First-principles data

InS (space group #166) / r2SCAN+rVV10 / average In vibrational frequency ωav 119 cm^-1 / average S vibrational frequency ωav 246 cm^-1
Ni5CoS8 (space group F-43m) / r2SCAN / shear modulus 49.4 GPa / tensile modulus 126 GPa / negative ratio of transverse to axial strain 0.27 / crystal density 4.77 g/cc / bulk modulus 92.3 GPa / AU 0.02
tetragonal barium tungstate (001)/cubic lead titanate (100) / r2SCAN+rVV10 / work per unit area to separate the interface into two free surfaces 1.16 J/m2 / minimum distance across the interface d_min 2.17 Å / dipole potential step across the interface -0.474 eV
LaEuTe4 (space group P4mm), 151Eu Mössbauer spectrum / r2SCAN+rVV10 / europium isomer shift referenced to EuF3 -9.4 mm/s / eQV_zz(Eu) 5.31 mm/s / europium electric field gradient (Vzz) 4.23 ×10²¹ V/m² / Eu quadrupolar asymmetry parameter ηQ 0.00
Zr6FeIn2 (space group #189) / r2SCAN / ΔEf -0.2 eV atom⁻¹
Mn(AsF6)2 (space group #122) / r2SCAN+U / first-neighbor distance r(As–F) 1.69 Å / first-neighbor distance r(Mn–F) 2.15 Å
CaBiPuO6 (space group #163) / r2SCAN+U / 5f-projected electron count per Pu site in the occupied bands 4.7 / normalized first moment of the occupied Pu 5f projected density of states about the VBM -1.80 eV / 2p-projected electron count per O site in the occupied bands 4.7 / normalized first moment of the occupied O 2p projected density of states about the VBM -2.07 eV
Ag3Zn2Al (space group #65) / r2SCAN / ΔEf 0.0 eV atom⁻¹
CdThF6 (space group #225), keeping the CaThF6 lattice / PET-MAD-S 1.6 (machine-learned potential) / lowest optical phonon frequency at Γ (imaginary shown as negative) 39.32 cm^-1
MgGa2O4 (space group #198) / HSE06 with spin-orbit coupling where it matters / me* 0.30 m0
Sb2Te2Se (space group #160) / r2SCAN+rVV10 and r2SCAN (remark: signs depend on the cell's orientation) / piezoelectric charge coefficient d15 -66.1 pC/N / piezoelectric charge coefficient d22 45.9 pC/N / piezoelectric charge coefficient d31 2.7 pC/N / piezoelectric charge coefficient d33 -24.2 pC/N
rhodium(001)/magnesium gallate (001) interface / r2SCAN+rVV10 with HSE06 band edges / electron barrier height 2.05 eV
Sr3Ca3Pt3Ag2Au (space group #5), ε_biax = +2.4% in the (100) plane, all other strains zero / PBEsol / lowest optical phonon frequency at Γ (imaginary shown as negative) 48.14 cm^-1
elpasolite Rb2NaAlF6 (space group #225) / r2SCAN / net magnetization 0.0 μ_B/atom
CsLuS2 (space group #194) / r2SCAN / net magnetization 0.0 μ_B/atom
PtCo4 (space group #87) / TASK / net magnetization 1.6 μ_B/atom